Crystal & Space group & Functional & Result \\
\hline
AgAu$_7$Ga$_2$ & I4/mmm, No. 139 & r²SCAN & Fermi-level DOS including spin-orbit effects 0.32 per eV per atom \\
Y$_2$GaSnGe & Pmmn, No. 59 & r²SCAN & Fermi-level DOS including spin-orbit effects 0.44 per eV per atom \\
Hf2FeCu & Fm-3m & r²SCAN & Fermi-level DOS including spin-orbit effects 0.60 per eV per atom; atomization energy per atom with SOC 5.26 eV per atom \\
Nb$_4$SnC$_2$N & P$\bar{6}$m2, No. 187 & r²SCAN & Fermi-level DOS including spin-orbit effects 0.38 per eV per atom \\
La$_4$Sb$_2$O & I4/mmm, No. 139 & r²SCAN+rVV10 & Fermi-level DOS including spin-orbit effects 0.74 per eV per atom \\
TiNbWIr & F$\bar{4}$3m, No. 216 & r²SCAN & Fermi-level DOS including spin-orbit effects 0.18 per eV per atom; atomization energy per atom with SOC 6.70 eV per atom \\
HfTi$_2$Mo & P4/mmm, No. 123 & r²SCAN & Fermi-level DOS including spin-orbit effects 1.56 per eV per atom \\
Tl$_2$MnUTe$_4$ & P2/m, No. 10 & r²SCAN+rVV10 & Fermi-level DOS including spin-orbit effects 0.25 per eV per atom \\